First-principles data

Y2Au3Zn4Ga (space group P-4m2) | r²SCAN | cell volume per atom 18.9 Å³ per atom
Pd3AgAu2 (space group Cmmm) | r²SCAN | electronic density of states N(E_F) with SO coupling 0.48 per eV per atom
zinc-blende MgTe, Li_{Mg} defect, in the growth that favours it most | r2SCAN+rVV10 with HSE06 band edges (remark: further charges may be stable) | ΔH_f (E_F = E_VBM + E_g/2) 0.15 eV
amorphous 57.1ZnO·16.1In2O3·18.6ZrO2·8.1Ga2O3 | r2SCAN+rVV10 (remark: a learned potential made the glass) | mean Born charge of Ga 2.95 e | mean Born charge of In 3.26 e | mean Born charge of O -2.19 e | mean Born charge of Zn 2.14 e | mean Born charge of Zr 4.91 e
Cu2ZnSiS4 (space group Pc), +1.5% biaxial strain in the (001) plane | HSE06 | calculated energy gap 2.96 eV [observed: unstrained Cu2ZnSiS4 (orthorhombic, wurtzite-derived, Pmn21): band gap = 2.94 eV]
Mo2SnS6 (space group P-3m1), on the lattice of Hf2SnS6 | r2SCAN+rVV10 | lowest q = 0 optical phonon frequency ν_opt (minus sign if imaginary) 16.28 cm-1
Sr3Fe2O6 (space group R-3c) | r2SCAN+U | density-of-states mass of conduction electrons 8.6 m_e | 300 K effective density of conduction-band states N_C 6.3e+20 cm⁻³ | CB1–CB2 separation within the CBM spin channel 0.29 eV | effective mass of holes 3.2 m_e | hole DOS mass m_dh 4.6 m_e | N_V (300 K) 2.4e+20 cm⁻³
Mg3Pd12Sb (space group P4/mmm) | r²SCAN | mean Mg Bader volume 5.4 Å^3 | mean Pd Bader volume 17.9 Å^3 | mean Sb Bader volume 16.6 Å^3